First-principles data

Calculations on AlPt2La in P63/mmc, No. 194 with r²SCAN yield a field gradient Vzz (La) of -11.1 ×10²¹ V/m², a field gradient's asymmetry (La) of 0.00, a quadrupole coupling size (La) of 55.1 MHz, a highest NQR line (La) of 11.8 MHz, a field gradient Vzz (Al) of 3.09 ×10²¹ V/m² and a field gradient's asymmetry (Al) of 0.00. Calculations on Zr2NbZn in P4/mmm with r²SCAN yield a field gradient Vzz (Zr) of 5.85 ×10²¹ V/m², a field gradient's asymmetry (Zr) of 0.00, a quadrupole coupling size (Zr) of 24.9 MHz, a highest NQR line (Zr) of 7.47 MHz, a field gradient Vzz (Nb) of 6.80 ×10²¹ V/m² and a field gradient's asymmetry (Nb) of 0.00. With r²SCAN+rVV10, we obtain for ScMgLiBr6 in P-31c, No. 163 a field gradient Vzz (Br) of -15.4 ×10²¹ V/m², a field gradient's asymmetry (Br) of 0.32, a quadrupole coupling size (Br) of 115 MHz and a highest NQR line (Br) of 58.5 MHz. With r²SCAN, we obtain for cubanite (Fe2CuS3) a field gradient Vzz (Cu) of 1.62 ×10²¹ V/m², a field gradient's asymmetry (Cu) of 0.80, a quadrupole coupling size (Cu) of 8.60 MHz, a highest NQR line (Cu) of 4.74 MHz, a field gradient Vzz (Fe) of 5.96 ×10²¹ V/m² and a field gradient's asymmetry (Fe) of 0.26. With r²SCAN, we obtain for YCu2Al9 in I41/amd a field gradient Vzz (Y) of -1.27 ×10²¹ V/m², a field gradient's asymmetry (Y) of 0.00, a field gradient Vzz (Cu) of -1.01 ×10²¹ V/m², a field gradient's asymmetry (Cu) of 0.34, a quadrupole coupling size (Cu) of 5.39 MHz and a highest NQR line (Cu) of 2.75 MHz. With r²SCAN, we obtain for Pd3Ag2Au3 in Immm a field gradient Vzz (Ag) of -2.43 ×10²¹ V/m² and a field gradient's asymmetry (Ag) of 0.07. Calculations on PdZr2Ge2 in P4/mbm, No. 127 with r²SCAN yield a field gradient Vzz (Zr) of -3.48 ×10²¹ V/m², a field gradient's asymmetry (Zr) of 0.46, a quadrupole coupling size (Zr) of 14.8 MHz, a highest NQR line (Zr) of 4.28 MHz, a field gradient Vzz (Pd) of -5.09 ×10²¹ V/m² and a field gradient's asymmetry (Pd) of 0.00. Calculations on Mn8Nb3Zr in Cm, No. 8 with r²SCAN yield a field gradient Vzz (Zr) of -2.26 ×10²¹ V/m², a field gradient's asymmetry (Zr) of 0.10, a quadrupole coupling size (Zr) of 9.61 MHz and a highest NQR line (Zr) of 2.88 MHz. With r²SCAN+U+rVV10, we obtain for N2H8MoCl6 in C2/m, No. 12 a field gradient Vzz (N) of -0.25 ×10²¹ V/m², a field gradient's asymmetry (N) of 0.69, a quadrupole coupling size (N) of 0.124 MHz, a highest NQR line (N) of 0.114 MHz, a field gradient Vzz (Mo) of -13.7 ×10²¹ V/m² and a field gradient's asymmetry (Mo) of 0.01. With r²SCAN, we obtain for OsK4O4 in C2/m, No. 12 a field gradient Vzz (O) of -2.20 ×10²¹ V/m², a quadrupole coupling size (O) of 1.36 MHz and a highest NQR line (O) of 0.405 MHz. With r²SCAN+rVV10, we obtain for Rb3OCl in Pnma, No. 62 a field gradient Vzz (O) of 1.61 ×10²¹ V/m², a field gradient's asymmetry (O) of 0.15, a quadrupole coupling size (O) of 0.994 MHz, a highest NQR line (O) of 0.297 MHz, a field gradient Vzz (Cl) of -0.62 ×10²¹ V/m² and a field gradient's asymmetry (Cl) of 0.93. Calculations on In2PdMg5 in I4/mmm, No. 139 with r²SCAN yield a field gradient Vzz (Pd) of -2.68 ×10²¹ V/m², a field gradient's asymmetry (Pd) of 0.00, a quadrupole coupling size (Pd) of 42.8 MHz, a highest NQR line (Pd) of 12.8 MHz, a field gradient Vzz (In) of -1.43 ×10²¹ V/m² and a field gradient's asymmetry (In) of 0.00.